First-principles data

## CaV4O11 in C2/m, (100) surface
DFT-r2SCAN results
surface ionisation energy: 8.86 eV

## Ca2ZnO3 in Cmc21
DFT-r2SCAN results
remark: signs depend on the cell's orientation
ionic contribution to the Pockels coefficient r33: -1.32 pm/V
ionic contribution to the Pockels coefficient r13: -0.46 pm/V
ionic contribution to the Pockels coefficient r51: -0.12 pm/V
ionic contribution to the Pockels coefficient r23: -0.16 pm/V
ionic contribution to the Pockels coefficient r42: 0.01 pm/V

## V2MoRu3 in P4/mmm
DFT-r2SCAN results
d ln M/d ln V: 10.3
bulk modulus: 269 GPa

## Na3FePd2O6 in P-1
r²SCAN+U results
formation energy: -1.31 eV/atom

## Ti3B4 in Immm, substitutional Fe on the Ti site (12-fold site), 16.7% Fe
PBEsol+DMFT results
largest local d moment surviving at long times in the paramagnet: 1.014 μB
instantaneous d-shell moment (maximum over sites): 2.046 μB

## scandium chloride (ScCl3) in R-3
B3LYP results
remark: it relaxed far from the starting structure
calculated minimum direct band gap: 5.72 eV

## AgZn2F6 in P42/mnm
DFT-r2SCAN results
Vzz(Ag): 25.3 ×10²¹ V/m²
Ag-site field-gradient asymmetry parameter: 0.21
Vzz(Zn): -4.09 ×10²¹ V/m²
Zn-site field-gradient asymmetry parameter: 0.53
magnitude of the Zn quadrupole coupling constant: 12.1 MHz
highest Zn NQR frequency: 3.45 MHz

## Cd2SSe in I41/amd, +0.75% biaxial strain in the (001) plane
CHGNet 0.3.0 (machine-learned potential) results
lowest q = 0 optical phonon frequency ν_opt (minus sign if imaginary): -111.7 cm⁻¹